DFT results

Ca4IrO6 (R-3c) was studied in r2SCAN+rVV10, where its unit cell volume (hexagonal axes) equals 830.3 Å³, its number of formula units Z equals 6 and its volume per atom equals 12.58 Å³.

Within r2SCAN meta-GGA, Cu3AuAg6 (C2) is found to have a unit cell volume of 314.1 Å³, a number of formula units Z of 2 and a volume per atom of 15.70 Å³.

CuTaSn (P6_3/mmc) was studied in PET-OMat-S (machine-learned potential), where its unit cell volume equals 103.4 Å³ and its number of formula units Z equals 2.

V2O3 (C2/c) was studied in r2SCAN+U, where its unit cell volume (20 atoms) equals 202.8 Å³.

YTiTaO6 (Pc) was studied in r2SCAN meta-GGA, where its unit cell volume equals 210.8 Å³ and its number of formula units Z equals 2.

Within SevenNet-l3i5 (machine-learned potential), Hf2Zr4Ni5Ru (I4mm) is found to have a unit cell volume (Z = 2) of 401.0 Å³.

Within r2SCAN+rVV10, CsCaBi (Cmcm) is found to have a unit cell volume of 519.2 Å³ and a number of formula units Z of 4.

delafossite CuAlO2 (R-3m) was studied in DFT (PBE), where its unit cell volume (hexagonal axes) equals 123.1 Å³ and its number of formula units Z equals 3.

Within r2SCAN meta-GGA, BaAgBi (P6_3/mmc) is found to have a unit cell volume (6 atoms) of 201.2 Å³ and a volume per atom of 33.53 Å³.

NaBaGa3P4 (P-43m) was studied in DFT (PBE), where its unit cell volume equals 241.1 Å³ and its number of atoms in the cell equals 9.

Within HSEsol, CsIn4Br5 (I4/mmm) is found to have a unit cell volume of 751.8 Å³ and a number of formula units Z of 2.

Within DFT (PBEsol), V2Se5 (Cmmm) is found to have a unit cell volume of 347.3 Å³ and a number of atoms in the cell of 14.

Within DFT (PBE), HgTe (P3221) is found to have a unit cell volume (6 atoms) of 202.6 Å³.

Within r2SCAN+rVV10, RbICl6 (C2/c) is found to have a unit cell volume of 901.8 Å³ and a number of atoms in the cell of 32.

Within r2SCAN+rVV10, Mg2HgZn5Se8 (P3m1) is found to have a unit cell volume of 384.9 Å³ and a number of atoms in the cell of 16.

Within MACE-MPA-0 (machine-learned potential), Zn2SnO4 (Cmmm) is found to have a unit cell volume of 172.0 Å³ and a number of atoms in the cell of 14.